crystal; symmetry; system; method; remark; result
tetragonal HfNbCN; No. 123; -; DFT-r2SCAN; without LO-TO splitting; ω_max(Γ) 568 cm⁻¹
triclinic C6H8Cl6Cu2N4; No. 2; -2.4% biaxial strain in the (001) plane, other dimensions held; r2SCAN+D3(BJ); not the ground state; "highest spin moment of any atom 0.578 Bohr magnetons; strain energy 3.471 meV atom⁻¹; avg. in-plane stress (+ = tension) -1.933 GPa"
MgHg2Zn3Te6; Pmm2; -; DFT-r2SCAN; -; calculated energy band gap 0.92 eV
triclinic Ca2CrP3; No. 2; -; DFT-PBEsol; -; "near-Fermi-level density of states (DOS, window half-width ≈ 0.4 eV) 0.467 states/eV per atom; G_VRH 30.71 GPa; Young's modulus E in the Hill approximation 76.85 GPa; Poisson's ratio from the Hill-averaged bulk and shear moduli 0.251; longitudinal wave speed cL in a polycrystal 5.332 km s⁻¹; speed of sound (shear waves, polycrystal) 3.073 km s⁻¹"
monoclinic Cd3Mn5Cl16; No. 8; -; r2SCAN+U; -; "per-atom electron population of the occupied Cd(4d) states 10; centre of gravity of the occupied Cd 4d states with respect to the top of the valence band -7.16 eV; per-atom electron population of the occupied Mn(3d) states 5.2; centre of gravity of the occupied Mn 3d states with respect to the top of the valence band -2.70 eV; per-atom electron population of the occupied Cl(3p) states 5.6; centre of gravity of the occupied Cl 3p states with respect to the top of the valence band -2.22 eV"
monoclinic Na4PbSi2Te6; No. 5; -; r2SCAN+rVV10 shifted to the HSE06 gap; -; "calculated absorption onset energy minus bandgap 0.37 eV; direct-transition absorption onset at α = 10 × 10⁴ cm⁻¹ 2.83 eV; absorption coefficient at 589 nm from direct transitions 0.00 per μm; ideal solar conversion efficiency of a 0.5 micron thick PV cell without phonon-assisted absorption 11.1 %"
NaVI3; P63/mmc; -; DFT-HSE06; not the ground state; enthalpy of formation -1.18 eV atom⁻¹
orthorhombic Rb2UF6; No. 71; -; r2SCAN+U; -; electron band mass 39.00 mₑ